formula  symmetry  case  functional  result
monoclinic Cu2GeS3(010) deposited on cubic CsF(110)  -  -  r2SCAN+rVV10 with HSE06 band edges  valence offset (film less substrate) 3.19 eV; conduction offset (film less substrate) -2.93 eV
Cl3 Rh1 Sr4  P2/c, No. 13  -  r2SCAN+rVV10  mean Bader basin volume (Sr) 22.4 Å³; mean Bader basin volume (Rh) 50.2 Å³; mean Bader basin volume (Cl) 34.8 Å³
In1 La2 Pd4 Sn3  P-4m2, No. 115  -  r²SCAN  plasma frequency 4.34 eV; rms Fermi velocity 5.16 ×10⁵ m/s; resistivity times mean free path 14.9 ×10⁻¹⁶ Ω m²; lowest plasma frequency 3.57 eV; highest plasma frequency 4.68 eV; resistivity times mean free path along best axis 12.7 ×10⁻¹⁶ Ω m²
Ba2 O5 Y2  C2/m, No. 12  magnesium incorporated on the yttrium sublattice  HSE06  transition level above valence band (+1/-1) 0.94 eV; transition level below conduction band (+1/-1) 3.41 eV